Computed values

[r²SCAN+U] manganese titanium oxide (MnTi2O4) (space group Cmcm): conventional cell volume (Z = 4) = 292.6 Å³
[r2SCAN] In-Sn compound In7Sn2 (space group P-31m): unit cell volume (Z = 1) = 238.7 Å³, volume per atom = 26.52 Å³
[r²SCAN+U] lead cerium vanadium oxide (PbCeV2O8) (space group I-4): cell volume V = 310.6 Å³, number of atoms in the cell = 24
[B3PW91] calcium aluminum selenide (Ca3Al2Se6) (space group R3): volume of the conventional unit cell (hexagonal axes) = 968.6 Å³, number of formula units Z = 3, volume per atom = 29.35 Å³
[PBEsol] PbCd3SeTe3 (space group R3m): volume of the conventional unit cell (hexagonal axes, Z = 3) = 851.5 Å³
[r²SCAN+D4] CuAl2O4H (space group P21/c): conventional cell volume (Z = 4) = 280.6 Å³
[r2SCAN] Ta-Au compound Ta5Au (space group P2/m): unit cell volume = 106.6 Å³, number of atoms in the cell = 6
[PBEsol] WLaCaO4F3 (space group Cc): unit cell volume (Z = 4) = 538.8 Å³, volume per atom = 13.47 Å³
[r2SCAN] half-Heusler PbAuLu: conventional cell volume (Z = 4) = 301.9 Å³
[HSE06] copper aluminum sulfide (CuAlS2) (space group I-42d): unit-cell volume = 623.7 Å³, number of atoms in the cell = 32, volume per atom = 19.49 Å³
[r²SCAN+D4] Ce-Co-In compound CeCoIn5 (space group P4/mmm): cell volume V = 159.0 Å³, number of formula units Z = 1
[PBEsol] antifluorite PtK2Cl6: volume of the conventional unit cell (36 atoms) = 916.0 Å³